DFT results

Calculations on ScIn2S4 in C2/m with r2SCAN meta-GGA yield a B_0 of 49 GPa. Calculations on MoCr2C(041) in Cmcm, No. 63 (NSP calculation) with r2SCAN meta-GGA yield a surface energy σ of 3.14 J m⁻². Calculations on selenium in P3221, No. 154 with rVV10 (remark: doubtful: it relaxed to a cell whose proportions differ from the given one's by over 8%) yield a softest optical mode frequency at q = 0 (negative if unstable) of -32.05 cm-1. With r²SCAN+rVV10, we obtain for TiHfSSe3 in P3m1, No. 156 (remark: without LO-TO splitting) a highest Γ-point phonon frequency of 323 cm-1. With r²SCAN+SOC, we obtain for electrons in BaBiAlS4 in P21/m a Seebeck coefficient α for a doping density of 1e+18/cm³ at 600 K of -741 μV K⁻¹, a Seebeck coefficient α for a doping density of 1e+19/cm³ at 600 K of -542 μV K⁻¹, a Seebeck coefficient α for a doping density of 1e+20/cm³ at 600 K of -344 μV K⁻¹ and a Seebeck coefficient α for a doping density of 1e+21/cm³ at 600 K of -147 μV K⁻¹. Calculations on La3Zn in P4/mmm, No. 123 with r2SCAN meta-GGA yield an absorption cross section per unit volume of a small sphere in water from 400 to 700 nm of 16 μm²/μm³ and an absorption cross section per unit volume of a small sphere in water from 700 to 1350 nm of 4.4 μm²/μm³. Calculations on Ba2ScHfSe6 in Fm-3m, No. 225 with r²SCAN+rVV10 yield an interband part of Im ε(ω) at a photon energy of 0.5 eV of 4.9, an interband part of Im ε(ω) at a photon energy of 0.75 eV of 1.1, an interband part of Im ε(ω) at a photon energy of 1 eV of 0.36, an interband part of Im ε(ω) at a photon energy of 1.25 eV of 0.14, an interband part of Im ε(ω) at a photon energy of 1.5 eV of 0.78 and an interband part of Im ε(ω) at a photon energy of 2 eV of 3.5. Calculations on HfNiPdIn in F-43m, No. 216 with r2SCAN meta-GGA yield a rigidity modulus of 46.8 GPa, an elastic modulus of 128 GPa, a Poisson's ratio σ of 0.37, a ρ of 11.6 g/cm3, an incompressibility K of 160 GPa and a universal elastic anisotropy index of 1.4. With r2SCAN meta-GGA, we obtain for V6Mn5Co in Immm a J_s of 0.10 T and a spin polarization P at the Fermi energy of 15 %. Calculations on SrTa2F11 in Ibam, No. 72 with r2SCAN meta-GGA yield an EFG V_zz (Sr) of -1.67 ×10²¹ V/m², an EFG asymmetry parameter η at the Sr site of 0.19, a Sr NQCC (absolute value) of 12.3 MHz, a highest zero-field quadrupole resonance frequency of the Sr nuclei of 2.05 MHz, an EFG V_zz (Ta) of 24.1 ×10²¹ V/m² and an EFG asymmetry parameter η at the Ta site of 0.69. Calculations on zinc cadmium selenocyanate in I-4, No. 82 with r2SCAN meta-GGA yield a B_0 of 10 GPa. With r2SCAN meta-GGA, we obtain for Sc3NiN in Cmcm, No. 63 a formation energy from the elements of -0.99 eV atom⁻¹. With r²SCAN+rVV10, we obtain for C15H11BrN2O in P-1, No. 2 an EFG V_zz (O) of -13.5 ×10²¹ V/m², an EFG asymmetry parameter η at the O site of 0.51, an O NQCC (absolute value) of 8.37 MHz, a highest zero-field quadrupole resonance frequency of the O nuclei of 2.40 MHz, an EFG V_zz (Br) of 76.2 ×10²¹ V/m² and an EFG asymmetry parameter η at the Br site of 0.15. With HSE06+SOC, we obtain for the junction between Ge and Si0.53125Ge0.34375Sn0.125 grown on Ge(001) a ΔE_v (first layer relative to the second layer) of 0.236 eV and a calculated band gap of the first layer of 0.716 eV. With r2SCAN meta-GGA, we obtain for Ti2RuCu in P4/mmm, No. 123 a Ru NQCC (absolute value) of 23.1 MHz, a highest zero-field quadrupole resonance frequency of the Ru nuclei of 6.92 MHz, an EFG V_zz (Cu) of 1.19 ×10²¹ V/m², an EFG asymmetry parameter η at the Cu site of 0.00, a Cu NQCC (absolute value) of 6.34 MHz and a highest zero-field quadrupole resonance frequency of the Cu nuclei of 3.17 MHz. Calculations on TiP2S6 in Fdd2, No. 43 with r²SCAN+SOC yield an intrinsic σ/τ at 900 K of 0.00049 ×10¹⁸ per Ω m s. With r²SCAN+rVV10, we obtain for CoSn3Te in P21, No. 4 a ⟨V_Bader⟩(Co) of 14.7 Å³, a ⟨V_Bader⟩(Sn) of 24.8 Å³ and a ⟨V_Bader⟩(Te) of 32.7 Å³. With DFT (PBEsol), we obtain for Li2ZnSnTe4 in I-42m (remark: doubtful) an electron band mass of 0.21 m0. With r2SCAN meta-GGA, we obtain for the neutral Ga vacancy (site 2 of 2) in Ga2Al2BAs5 in R3m, No. 160 (cell size N_atoms = 40) a mean radial displacement of the defect's first coordination shell (positive outward) of -0.151 Å and a max. displacement of host atoms of 0.250 Å. Calculations on Mo2Fe6P3 in Pmmn with r2SCAN meta-GGA yield a ⟨q_Bader⟩(Mo) of 0.68 e, a ⟨q_Bader⟩(Fe) of 0.27 e and a ⟨q_Bader⟩(P) of -0.99 e. Calculations on HgAu2F8 in P4/mcc, No. 124 with r2SCAN meta-GGA yield a root mean square atomic displacement (Hg, ∥ c, 298 K) of 0.102 Å, an rms displacement of Hg perpendicular to c at 298 K of 0.115 Å, a root mean square atomic displacement (Au, ∥ c, 298 K) of 0.118 Å, an rms displacement of Au perpendicular to c at 298 K of 0.109 Å, a root mean square atomic displacement (F, ∥ c, 298 K) of 0.158 Å and an rms displacement of F perpendicular to c at 298 K of 0.150 Å. Calculations on Ti2NiAg in Fm-3m (on the lattice of Sc2NiAg) with DFT-LDA yield a mean density of states in a window of roughly ±0.2 eV centred on E_F of 1.927 states/eV per atom, an average Fermi velocity of 1.983 10⁵ m/s and a maximum local spin moment of 0.000 μ_B. Calculations on LaScS3 in Pnma, No. 62 with r²SCAN+SOC yield a valence-band spin splitting Δ_v of 0.00 meV, a valence-band spin-splitting coefficient α of 0.00 eV Å, an energy separation of the spin-split conduction bands of 0.00 meV and a spin-splitting parameter α of the conduction band of 0.00 eV Å. With HSE06 hybrid DFT, we obtain for Al on Sn's site in Bi12SnO20 in I23 an ε(+1/-1) − E_v of 0.76 eV and an E_c − ε(+1/-1) of 2.75 eV.